Formula & Symmetry & Case & Theory & Remark & Result \\
\hline
cubic C & No. 227 & Ge$_\text{C}$-Ge$_\text{C}$ complex & DFT-r2SCAN & - & transition level above valence band (+1/0) 0.18 eV \\
tetragonal AgAlCd$_2$Te$_4$ & No. 121 & Cd$_\text{Al}$ & r2SCAN+rVV10 with HSE06 band edges & - & transition level above valence band (0/-1) 0.14 eV; transition level below conduction band (0/-1) 1.69 eV \\
monoclinic AlF$_5$Sr & No. 14 & S$_\text{F}$, site multiplicity 4, Wyckoff letter e, coordinates 0.22 0.61 0.85 & r2SCAN with HSE06 band edges & further charges may be stable & transition level above valence band (0/-1) 5.40 eV; transition level below conduction band (0/-1) 4.42 eV \\
hexagonal BN & - & B$_\text{N}$-B$_\text{N}$ complex & DFT-HSE06 & - & transition level above valence band (+1/0) 0.80 eV; transition level below conduction band (+1/0) 4.76 eV; transition level above valence band (0/-1) 3.88 eV; transition level below conduction band (0/-1) 1.67 eV; transition level above valence band (-1/-2) 4.96 eV; transition level below conduction band (-1/-2) 0.59 eV \\
orthorhombic Ag$_2$GeO$_3$ & No. 19 & C$_\text{O}$, 4a (0.19, 0.64, 0.71) & DD-RSH-CAM & - & transition level above valence band (+2/0) 0.99 eV; transition level below conduction band (+2/0) 1.11 eV; transition level above valence band (0/-1) 1.95 eV; transition level below conduction band (0/-1) 0.15 eV \\
cubic GeIn$_7$IrO$_8$ & No. 216 & H$_\text{i}$ & r2SCAN with HSE06 band edges & - & transition level above valence band (+1/0) 1.38 eV; transition level below conduction band (+1/0) 0.01 eV \\
orthorhombic inverse perovskite Ca$_3$OSi & No. 62 & F$_\text{O}$ & r2SCAN with HSE06 band edges & further charges may be stable & transition level above valence band (+1/0) 0.61 eV; transition level below conduction band (+1/0) 0.00 eV \\
tetragonal AgCuGeHgS$_4$ & No. 82 & Hg$_\text{Ag}$ & r2SCAN with HSE06 band edges & - & transition level above valence band (+1/0) 1.03 eV; transition level below conduction band (+1/0) 0.01 eV \\
sinoite (N$_2$OSi$_2$) & - & V$_\text{O}$-Al$_\text{Si}$ complex & DFT-HSE06 & at or just beyond a band edge in HSE06 & transition level above valence band (-1/-2) 6.75 eV; transition level below conduction band (-1/-2) -0.14 eV \\
diamond cubic Si & - & Se$_\text{Si}$-Ga$_\text{Si}$ complex & DFT-r2SCAN & - & transition level above valence band (+1/0) 0.62 eV \\
Zn2Si2SbAs3 & C2 & O on As's site, site 4c at 0.25 0.27 0.74 & r2SCAN with HSE06 band edges & - & transition level above valence band (+1/-1) 0.81 eV; transition level below conduction band (+1/-1) 0.57 eV \\
brannerite-type CdV2O6 & C2/m & In on Cd's site & DFT-HSE06 & further charges may be stable & transition level above valence band (+1/0) 2.53 eV; transition level below conduction band (+1/0) 1.16 eV \\